Calculated properties

PBEsol run on Zr2Nb3Cr (space group R-3m) finished: volume = 18.3 Å³ per atom
r²SCAN run on ScCo4B (space group P6/mmm) finished: net moment = 0.00 μB per atom
r²SCAN shifted to the HSE06 gap run on AgCu2SiF8 (space group P-1) finished: refractive index at long wavelengths = 2.26, electronic permittivity = 5.11, refractive index at 589 nm = 1.52, birefringence at long wavelengths = 1.505, birefringence at 589 nm = 0.392, onset of direct absorption at 1 per μm = 0.69 eV
HSE06 run on Au3Co2NiO6 (space group C2/m) (remark: not the ground state) finished: net moment = 0.08 μB per atom
r²SCAN run on rock-salt BaO (space group Fm-3m), self-trapped hole (STH) finished: trapping energy = 0.15 eV, level above valence band = 1.07 eV, distortion energy = 0.92 eV
r²SCAN shifted to the HSE06 gap run on LaAg2InF8 (space group P2/m) finished: refractive index at long wavelengths = 1.60, electronic permittivity = 2.58, refractive index at 589 nm = 1.62, birefringence at long wavelengths = 0.008, birefringence at 589 nm = 0.008, Abbe number = 58
PBEsol run on Ca2SiS4 (space group P21/m) finished: theoretical smallest direct gap = 2.576 eV
r²SCAN run on Sc2ZrGa (space group P4/mmm) finished: electrons per atom (filled shells, Ga 4p) = 2.5, band centre from the Fermi level (filled shells, Ga 4p) = -2.36 eV